Simulation summary

crystal & space group & case & method & remark & lowest zone-center optical phonon frequency (negative if imaginary) [cm-1] \\
\hline
HfFeNiSi2 & I-4m2 & -2.4% uniaxial strain along [001] & PET-OMat-S (machine-learned potential) & - & 131.3 \\
CaHfIrAl & F-43m & - & vdW-DF3-opt1 & - & 126.8 \\
AlO$_4$W & C2/m, No. 12 & +1% biaxial strain in (010), no Poisson relaxation & GGA-PBEsol & - & 153.4 \\
hexagonal FeGe & P6/mmm & -3.6% uniaxial strain along [1-100], other dimensions held & r²SCAN & - & 114.1 \\
AuPt$_2$Zn$_3$ & P4/mmm, No. 123 & - & HSE & - & 46.81 \\
CaMgAu2 & P4/mmm & +1.2% shear strain between [100] and [001] & GGA-PBEsol & - & 62.53 \\
AsAuO$_3$ & C2/m, No. 12 & - & GGA-PBEsol & - & 88.21 \\
BiCa$_2$Cs$_2$Sb & P4mm, No. 99 & - & SevenNet-0 (machine-learned potential) & doubtful: it relaxed to a cell whose proportions differ from the given one's by over 8% & 46.26 \\